{"compound": "PdSr₃Ba₂", "space_group": "Immm", "system": "-2.4% (001) biaxial strain", "method": "HSE06", "volume per atom [Å3/atom]": 50.3}
{"compound": "ZnGeO3", "space_group": "Amm2", "system": "+0.8% uniaxial strain along [010]", "method": "PET-OMat-S+D3(BJ) (machine-learned potential)", "volume per atom [Å3/atom]": 14.6}
{"compound": "Al₃Cu₂", "space_group": "P3̄m1", "method": "r²SCAN", "volume per atom [Å3/atom]": 14.5}
{"compound": "InPtNb", "space_group": "F4̄3m", "method": "r²SCAN", "volume per atom [Å3/atom]": 20.2}